r2SCAN predicts that triclinic indium tin oxide (In4Sn3O12) in No. 1 has a Sn 5p orbital occupancy per atom of 0.9, a normalized first moment of the occupied Sn 5p projected density of states about the VBM of -3.45 eV, an O 2p orbital occupancy per atom of 5.0 and a normalized first moment of the occupied O 2p projected density of states about the VBM of -2.04 eV.
r2SCAN predicts that tetragonal LaPd2In2 intermetallic in No. 139 has a calculated energy band gap of 0.00 eV.
r2SCAN gives triclinic Er2Cu(SO4)2(TeO3)2 in No. 2 (at T = 300 K) a lattice thermal conductivity (kL) of 2.3 W/m-K, a lattice thermal conductivity κ_pure of isotopically pure material of 2.3 W/m-K, a lattice thermal conductivity including grain-boundary scattering (100 nm grains) of 1.8 W/m-K, a thermal diffusivity of the lattice of 1.0 mm²/s, a volumetric specific heat at constant volume of 2.24 MJ/(m³ K) and a mode-heat-capacity-weighted average anharmonic linewidth as a percentage of frequency of 2.5.
r2SCAN+rVV10 gives tetragonal Ba13Sn8Si6As22 in No. 121 a K/G of 2.01, a longitudinal speed of sound of 3.46 km/s, a shear wave velocity of 1.89 km/s, an average sound velocity of 2.11 km/s, a T_Debye of 204 K and a κL,min of 0.43 W/m-K.
r2SCAN+U+rVV10 gives (NH4)2MnCl4·2H2O in I-42m a hole effective mass in the ab plane of 1.9 m_e.
r2SCAN+rVV10 predicts that Zr2SSeTe2 in P3m1 (-2% biaxial strain in the (0001) plane) has a lowest zone-center optical phonon frequency (negative if imaginary) of 23.80 1/cm.
r2SCAN gives hexagonal Y4GaC2Bi in No. 187 a ⟨V_Bader⟩(Y) of 15.8 Å^3, a ⟨V_Bader⟩(Ga) of 34.6 Å^3, a ⟨V_Bader⟩(C) of 20.6 Å^3 and a ⟨V_Bader⟩(Bi) of 38.3 Å^3.
r2SCAN + spin-orbit coupling gives triclinic MgAl2Si6O16 in No. 1 a spin splitting of the valence band of 0.00 meV and a conduction-band spin splitting of 0.00 meV.
HSE06 predicts that the (110) surface of Al8SbAs7 in F-43m (ending in Al4As4 over Al4SbAs3, from the bulk band edges) has a valence band maximum below the vacuum level of 5.53 eV.
r2SCAN gives monoclinic lanthanum scandium gallium oxide (La2ScGaO6) in No. 14 a hole Fröhlich parameter αh of 3.00, a hole polaron stabilization energy of 214 meV, a m_pol (holes) of 2.5 m_e and an effective longitudinal optical phonon frequency of 68 meV.
HSE06 predicts that triclinic silver copper mercury fluoride (AgCuHg2F8) in No. 2 has a calculated energy band gap of 2.66 eV.
r2SCAN gives Fe2CoAl2B2 in Cmmm (remark: metallic, and in good metals electrons carry most of the heat) a K/G of 1.45, a longitudinal speed of sound of 7.97 km/s, a shear wave velocity of 4.78 km/s, an average sound velocity of 5.29 km/s, a T_Debye of 734 K and a κL,min of 2.1 W/m-K.
r2SCAN+rVV10 predicts that monoclinic Tl2RuBr2Cl4 in No. 12 has an enthalpy of formation of -0.94 eV per atom.
r2SCAN+D4 gives tetragonal lead titanate an enthalpy of formation of -2.60 eV per atom. Experiment gives it a formation enthalpy of -286.5 kcal/mol, or -2.485 eV/atom (distorted CaTiO3 type, 298 K).
r2SCAN gives Ba5Sb2O2 in P4/mmm a r²SCAN bandgap excluding SOC of 0.62 eV.
PBEsol gives LuZnPO in R-3m (remark: doubtful) a ⟨ε∞⟩ of 8.852 and a directionally averaged long-wavelength refractive index of 2.975.